DFT results

With r²SCAN+rVV10, we obtain for Ag2HgSnTeSe3 in P1 a volume of the conventional unit cell of 226.2 Å³, a number of atoms in the cell of 8 and a volume per atom of 28.28 Å³. Calculations on Tl2PbBr4 in C2/m with PET-OMAD-S (machine-learned potential) yield a unit cell volume of 489.8 Å³, a number of formula units Z of 2 and a volume per atom of 34.99 Å³. Calculations on Ca4Rh6InP6 in Im-3m with PBEsol yield a cell volume of 564.4 Å³ and a number of atoms in the cell of 34. Calculations on Zn2CdS3 in Cmc21 with Stillinger-Weber (force field) yield a cell volume of 512.4 Å³ and a number of atoms in the cell of 24. With HSE06, we obtain for ZnCd4SSeTe3 in Cm a volume of the unit cell of 608.5 Å³ and a number of formula units Z of 2. Calculations on Ag2CaSiSSe3 in Cm with PBEsol yield a unit-cell volume of 389.7 Å³ and a number of formula units Z of 2. With MACE-MPA-0+D3(BJ) (machine-learned potential), we obtain for ordered Cd0.5Zn0.5Te0.75Se0.25 in R3m a unit-cell volume (hexagonal axes, 24 atoms) of 726.7 Å³. Calculations on FrAu in Pm-3m with r2SCAN yield a cell volume (Z = 1) of 81.90 Å³ and a volume per atom of 40.95 Å³. Calculations on Pb6S5 in C2/m with MS-B86bl yield a cell volume of 617.6 Å³ and a number of formula units Z of 2. Calculations on ordered Hg0.25Cd0.75Se0.5Te0.5 in P3m1 with r2SCAN yield a unit cell volume (8 atoms) of 256.8 Å³ and a volume per atom of 32.10 Å³. Calculations on Pt2PdNiSi4 in Pm with BLYP yield a unit cell volume (8 atoms) of 125.1 Å³. Calculations on ScCu2InO4 in C2/m with SevenNet-l3i5+D3(BJ) (machine-learned potential) yield a unit cell volume (16 atoms) of 212.5 Å³.